Simulation summary

formula  symmetry  system  functional  remark  result
TlCdCl2F  P21/m  -  r²SCAN+rVV10  -  exfoliation energy per unit area 13.7 meV Å⁻²; exfoliation energy 51 meV atom⁻¹; exfoliation energy E_exf with the layer frozen at its bulk geometry 17.0 meV Å⁻²; monolayer ionization energy 7.28 eV
orthorhombic TaCo2Te2  Pnma  -  r²SCAN+rVV10  -  exfoliation energy per unit area 23.53 meV Å⁻²
Sr2CaRh  Cmcm  -  r²SCAN+rVV10  -  exfoliation energy per unit area 49.9 meV Å⁻²; exfoliation energy 255 meV atom⁻¹; Fermi-level DOS of the isolated layer 0.44 per eV per atom; monolayer WF 2.77 eV; monolayer thickness between outermost atomic centers 3.83 Å
monoclinic HgC4N2H4Cl2  C2/m  -  r²SCAN+rVV10  -  exfoliation energy per unit area 20.4 meV Å⁻²; exfoliation energy 45 meV atom⁻¹; monolayer ionization energy 6.35 eV
monoclinic Ta2AuS6  C2/m  -  r²SCAN+rVV10  -  exfoliation energy per unit area 22.0 meV Å⁻²; exfoliation energy 74 meV atom⁻¹; Fermi-level DOS of the isolated layer 0.22 per eV per atom; monolayer WF 5.27 eV; monolayer thickness between outermost atomic centers 3.69 Å
triclinic ZnSb2F12  P-1  -  r²SCAN+rVV10  -  exfoliation energy per unit area 18.2 meV Å⁻²; exfoliation energy 29 meV atom⁻¹; monolayer ionization energy 11.20 eV
orthorhombic SiS  Cmc21  -  r²SCAN+rVV10  -  exfoliation energy per unit area 15.0 meV Å⁻²; exfoliation energy 49 meV atom⁻¹; monolayer ionization energy 5.23 eV; monolayer electron affinity χ 4.64 eV; monolayer thickness between outermost atomic centers 4.06 Å
monoclinic TaOAt2  C2/m  -  r²SCAN+rVV10  -  exfoliation energy per unit area 18.0 meV Å⁻²; exfoliation energy 67 meV atom⁻¹; monolayer ionization energy 4.61 eV
orthorhombic Si2Se  Cmcm  -  r²SCAN+D4  -  exfoliation energy per unit area 15.1 meV Å⁻²
trigonal TmHoGeBr2  P3m1  -  r²SCAN+rVV10  4f levels left out  exfoliation energy per unit area 13.4 meV Å⁻²; exfoliation energy 38 meV atom⁻¹; exfoliation energy E_exf referenced to a more stable stacking sequence 13.6 meV Å⁻²; ΔV_vac across the monolayer 0.05 eV
monoclinic AlS  C2/m  -  r²SCAN+rVV10  -  exfoliation energy per unit area 15.4 meV Å⁻²; exfoliation energy 69 meV atom⁻¹; monolayer ionization energy 5.60 eV; monolayer electron affinity χ 3.41 eV
monoclinic VNb5Fe2Se20  Pm  -  r²SCAN+rVV10  -  exfoliation energy per unit area 24.0 meV Å⁻²; exfoliation energy 63 meV atom⁻¹; Fermi-level DOS of the isolated layer 0.26 per eV per atom; ΔV_vac across the monolayer 0.07 eV; M_tot (monolayer) 3.81 μB per formula unit
monoclinic TiPbO3  C2/m  -  r²SCAN+rVV10  -  exfoliation energy per unit area 38.7 meV Å⁻²; exfoliation energy 75 meV atom⁻¹; exfoliation energy E_exf with the layer frozen at its bulk geometry 50.7 meV Å⁻²; monolayer ionization energy 5.38 eV
tetragonal Bi2O3  P4/nmm  orbitals: Bi O  r²SCAN+D4  -  exfoliation energy per unit area 23.9 meV Å⁻²; monolayer VBM Bi(s) fraction 20 %; monolayer VBM Bi(p) fraction 2 %; monolayer VBM O(s) fraction 0.00 %; monolayer VBM O(p) fraction 76 %; Bi s contribution to the monolayer conduction band minimum 4 %
triclinic InNaGe2Cl8  P-1  -  r²SCAN+rVV10  -  exfoliation energy per unit area 16.0 meV Å⁻²; exfoliation energy 62 meV atom⁻¹; exfoliation energy E_exf with the layer frozen at its bulk geometry 19.9 meV Å⁻²; monolayer ionization energy 6.92 eV
monoclinic V8MgO20  Pm  -  r²SCAN+rVV10  -  exfoliation energy per unit area 28.8 meV Å⁻²; exfoliation energy without dispersion correction 12.68 meV Å⁻²
Sn2Se3S  P-1  -  r²SCAN+rVV10  -  exfoliation energy per unit area 15.4 meV Å⁻²; exfoliation energy 64 meV atom⁻¹; exfoliation energy E_exf referenced to a more stable stacking sequence 16.7 meV Å⁻²
monoclinic InIBr4  C2/c  -  r²SCAN+rVV10  -  exfoliation energy per unit area 7.3 meV Å⁻²; exfoliation energy 33 meV atom⁻¹; exfoliation energy E_exf referenced to a more stable stacking sequence 12.1 meV Å⁻²
orthorhombic NbO2I  Pnma  -  r²SCAN+rVV10  -  exfoliation energy per unit area 17.1 meV Å⁻²; exfoliation energy 32 meV atom⁻¹; monolayer ionization energy 5.93 eV
trigonal TiTeS  P3m1  -  r²SCAN+rVV10  -  exfoliation energy per unit area 20.6 meV Å⁻²; exfoliation energy 77 meV atom⁻¹; Fermi-level DOS of the isolated layer 0.31 per eV per atom; ΔV_vac across the monolayer 0.33 eV; monolayer thickness between outermost atomic centers 3.07 Å
trigonal Ga2BiO3F3  P31m  -  r²SCAN+rVV10  -  exfoliation energy per unit area 66.5 meV Å⁻²
rhombohedral BiYbBr6  R3  -  r²SCAN+rVV10  -  exfoliation energy per unit area 10.8 meV Å⁻²; exfoliation energy 59 meV atom⁻¹; monolayer ionization energy 7.41 eV
rhombohedral NiBa  R-3m  -  r²SCAN+rVV10  -  exfoliation energy per unit area 38.8 meV Å⁻²; exfoliation energy 147 meV atom⁻¹; Fermi-level DOS of the isolated layer 0.52 per eV per atom; monolayer WF 2.76 eV; M_tot (monolayer) 0.71 μB per formula unit
pyrochroite MnO2H2  -  -  r²SCAN+U+rVV10  -  exfoliation energy per unit area 37.7 meV Å⁻²; exfoliation energy without dispersion correction 22.5 meV Å⁻²